{"compound": "rhombohedral BiYO3", "space_group": "R3c, rhombohedral", "system": "substitutional N on the O site (NO)", "method": "r2SCAN with HSE06 band edges", "remark": "further charges may be stable", "unpaired electrons (charge +3)": 2, "unpaired electrons (charge +1)": 0.00, "unpaired electrons (charge 0)": 1, "unpaired electrons (charge -1)": 0.00}
{"compound": "LaC", "space_group": "C2/m", "method": "r²SCAN", "plasma frequency [eV]": 2.66, "rms Fermi velocity [×10⁵ m/s]": 3.68, "resistivity times mean free path [×10⁻¹⁶ Ω m²]": 27.1, "lowest plasma frequency [eV]": 2.40, "highest plasma frequency [eV]": 3.12, "resistivity times mean free path along best axis [×10⁻¹⁶ Ω m²]": 21.3}
{"compound": "Zr5Al3N", "space_group": "P63/mcm", "method": "r²SCAN", "field gradient Vzz (Al) [×10²¹ V/m²]": 1.49, "field gradient's asymmetry (Al)": 0.11, "quadrupole coupling size (Al) [MHz]": 5.29, "highest NQR line (Al) [MHz]": 1.58, "field gradient Vzz (N) [×10²¹ V/m²]": -1.45, "field gradient's asymmetry (N)": 0.00}
{"compound": "amorphous C55Si27N11H7 at 2.098 g/cm³", "method": "r2SCAN+rVV10", "remark": "a learned potential made the glass", "harmonic heat capacity (100 K) [J/(g K)]": 0.209, "harmonic heat capacity (150 K) [J/(g K)]": 0.380, "harmonic heat capacity (200 K) [J/(g K)]": 0.540, "harmonic heat capacity (250 K) [J/(g K)]": 0.681, "harmonic heat capacity (300 K) [J/(g K)]": 0.802, "harmonic heat capacity (400 K) [J/(g K)]": 0.990}
{"compound": "tetragonal VMg4O5", "space_group": "I4/m, tetragonal", "method": "the spin-polarised Bethe-Salpeter equation (on G0W0's levels from HSE06)", "energy of the lowest d-d exciton by the Bethe-Salpeter equation [eV]": 1.34}
{"compound": "Ir4Ni5", "space_group": "I4/mmm", "method": "GGA-PBEsol", "density of states within about 0.2 eV of the Fermi level [states/eV per atom]": 1.573, "spin polarisation near the Fermi level [%]": -11.02, "largest spin moment on one atom [μB]": 0.326}
{"compound": "monoclinic AmK2F7", "space_group": "C2/c, monoclinic", "method": "r²SCAN", "mean Bader basin volume (K) [Å³]": 19.0, "mean Bader basin volume (Am) [Å³]": 12.9, "mean Bader basin volume (F) [Å³]": 13.9}
{"compound": "NiGe(101) [Pnma]/TiO2(110) [P42/mnm] interface", "method": "r2SCAN+rVV10", "remark": "this method failed a lab check: work of separation", "work of separation [J/m²]": 0.983}
{"compound": "InxGa1−xSe (x = 0.75)", "space_group": "P63/mmc, hexagonal", "system": "random mixed crystal", "method": "r2SCAN+rVV10", "mixing energy [meV/atom]": 9.8, "interaction parameter [eV per shared site]": 0.104, "density [g/cm³]": 5.35, "volume above Vegard's law [%]": 0.2}
{"compound": "monoclinic ordered In0.4Sc0.6N", "space_group": "C2/m, monoclinic", "system": "on the lattice of Y2Sc3N5", "method": "HSE", "calculated band gap [eV]": 2.25}
{"compound": "(110) tetragonal BiSnInMg surface", "space_group": "P4mm, tetragonal", "system": "9.7 Å film", "method": "DFT-LDA", "remark": "doubtful", "density of states within about 0.2 eV of the Fermi level [states/eV per atom]": 0.415}
{"compound": "monoclinic FeRbSe2", "space_group": "C2/c, monoclinic", "system": "at 300 K", "method": "r2SCAN+rVV10", "frequency below which heat is carried in 100 nm grains (50%) [cm-1]": 51, "frequency below which heat is carried in 100 nm grains (90%) [cm-1]": 249}